Simulation summary

| compound | symmetry | theory | remark | result |
|---|---|---|---|---|
| Ga3PdBa | I4mm | DFT (PBEsol) | - | cell volume (Z = 2) 212.7 Å³ |
| RhRu2Fe | I-4m2 | DFT-LDA | not the ground state; doubtful | unit cell volume 98.83 Å³; number of formula units Z 2 |
| SnZr3O8 | Cm | optPBE-vdW | - | cell volume (Z = 2) 361.9 Å³ |
| Sc5C3N | P63mc | r2SCAN meta-GGA | - | conventional cell volume (18 atoms) 280.2 Å³ |